First-principles data

Q: What does r²SCAN+rVV10 give for 1T'-MoTe2(001)/tetragonal SnO2(110) (remark: this method failed a lab check: work of separation)?
A: The work of separation is 0.485 J/m².

Task: estimate the r²SCAN+rVV10 result for orthorhombic BaGeSe2 (space group Pmc21).
Answer: bulk over shear modulus 1.70, longitudinal sound speed 3.63 km/s, transverse sound speed 2.08 km/s, mean sound speed 2.31 km/s, Debye temperature 225 K and minimum lattice thermal conductivity 0.46 W/(m K)

Q: What does r²SCAN0 give for monoclinic BiSbGeO5 (space group Cm) (+2.4% uniaxial strain along [001])?
A: The computed band gap is 4.62 eV.

Task: estimate the r2SCAN meta-GGA result for hexagonal GdNiIn (space group P-62m).
Answer: bulk modulus 90 GPa

Q: What does perturbation theory (r²SCAN) give for cubic Ag3Sn2Ge3P6 (space group I-43m) (temperature: 600, bands: hse06, carriers: holes, doping: 19)?
A: The electronic permittivity, as AMSET was given it is 21.7.

Task: estimate the r2SCAN meta-GGA result for LiNiPdSb (space group P4/nmm).
Answer: density 8.44 g/cm³, energy above competing phases 36 meV/atom, cohesive energy 3.65 eV/atom and states at Fermi level 0.45 per eV per atom

Task: estimate the r²SCAN+U shifted to the HSE06 gap result for monoclinic FeBrO2 (space group P2/c).
Answer: refractive index at long wavelengths 2.80, electronic permittivity 7.87, refractive index at 589 nm 3.18, birefringence at long wavelengths 0.983, birefringence at 589 nm 1.190 and onset of direct absorption at 1 per μm 1.29 eV

Q: What does r2SCAN meta-GGA give for orthorhombic Ga2AlP2As (space group Imm2)?
A: The formation energy is -0.56 eV per atom.

Task: estimate the r2SCAN meta-GGA result for BeCN2 (space group I-42d) (remark: without LO-TO splitting).
Answer: highest zone-center phonon 2164 cm⁻¹

Q: What does HSE06 hybrid DFT give for a pair made of an In-for-Cd substitution and a Na-for-Cd substitution in zinc-blende CdTe?
A: The binding energy (positive if they attract) (In_Cd(+1) + Na_Cd(-1) → In_Cd–Na_Cd(0)) is 0.32 eV.

Task: estimate the r2SCAN meta-GGA result for monoclinic Sc8Ni2Al (space group C2/m).
Answer: field gradient Vzz (Ni) 4.34 ×10²¹ V/m², field gradient's asymmetry (Ni) 0.77, quadrupole coupling size (Ni) 17.0 MHz, highest NQR line (Ni) 9.31 MHz, field gradient Vzz (Al) 2.60 ×10²¹ V/m² and field gradient's asymmetry (Al) 0.85

Task: estimate the r²SCANh result for monoclinic ZrSe3 (space group P21/m) (remark: of the electrons alone, at long wavelengths).
Answer: refractive index 2.81 and birefringence 0.687

Task: estimate the r²SCAN+rVV10 result for triclinic HgC3NH4Cl2 (space group P-1).
Answer: elastic constant (C45) 2.4 GPa, elastic constant (C46) 2.3 GPa and elastic constant (C56) -0.6 GPa

Q: What does r2SCAN meta-GGA give for cubic Li2AgIn (space group F-43m)?
A: The bulk modulus is 49 GPa.

Q: What does r2SCAN meta-GGA give for monoclinic Ag2In2GeS6 (space group Cc)?
A: The static dielectric constant is 10.2.

Q: What does r²SCAN+rVV10 give for NaAs4O6Br (space group Pnma)?
A: The hole mass (along b) is 1.0 m_e, the hole mass (along c) is 1.9 m_e and the hole mass (along a) is 5.9 m_e.